1. orthorhombic Ca2Cd5 (space group No. 72), (010) surface plane: DFT-r2SCAN work function φ 3.35 eV
2. tetragonal CdCuO2 (space group No. 122): SevenNet-0 (machine-learned potential) enthalpy of formation -0.71 eV/atom
3. rhombohedral Au2Mg4Sn (space group No. 166): DFT-r2SCAN reflectance at 450 nm 76 %, reflectance at 550 nm 76 %, reflectance at 633 nm 69 %, reflectance at 650 nm 69 %
4. orthorhombic Pt5Si3Sr (space group No. 63): DFT-r2SCAN absorption cross section per particle volume (C_abs/V) for a small sphere immersed in water, 400 to 700 nm 18 μm²/μm³, absorption cross section per particle volume (C_abs/V) for a small sphere immersed in water, 700 to 1350 nm 6.0 μm²/μm³